Computed values

According to DFT-PBEsol, SnSi11 in P-4m2 has a volume of the conventional unit cell of 253.1 Å³, a number of atoms in the cell of 12 and a volume per atom of 21.09 Å³.

At the DFT (r2SCAN) level, La5AcIn2 in I4/mmm shows a unit cell volume (16 atoms) of 538.2 Å³.

At the DFT (r2SCAN) level, sphalerite-type cadmium(II) telluride shows a cell volume V of 282.0 Å³, a number of atoms in the cell of 8 and a volume per atom of 35.25 Å³.

At the hybrid DFT (HSE06) level, manganous fluoride in Pbcn shows a unit cell volume (Z = 4) of 156.5 Å³.

According to DFT (r2SCAN), BaSrAuN in Cmcm has a cell volume V (Z = 4) of 407.8 Å³ and a volume per atom of 25.49 Å³.

At the DFT (r2SCAN) level, SrAlO3 in Pm-3m shows a conventional cell volume (Z = 1) of 54.80 Å³.

At the WC level, Zn2SnS4 in I-4 shows a unit-cell volume (14 atoms) of 302.3 Å³.

According to DFT (r2SCAN), L21 NbRu2Al has a unit cell volume of 233.2 Å³, a number of atoms in the cell of 16 and a volume per atom of 14.58 Å³.

At the DFT (r2SCAN) level, U3Fe6Ge2 in Im-3m shows a unit cell volume (Z = 4) of 695.6 Å³ and a volume per atom of 15.81 Å³.

According to EAM (force field), W3Mo2 in C2/m has a volume of the conventional unit cell of 158.7 Å³ and a number of atoms in the cell of 10.

According to r2SCAN+D3(BJ), In2Ga2As3P in C2 has a conventional cell volume of 390.6 Å³ and a number of formula units Z of 2.

At the DFT (LDA) level, ruthenium(IV) sulfide in P4_2/mnm shows a unit-cell volume of 99.59 Å³ and a number of atoms in the cell of 6.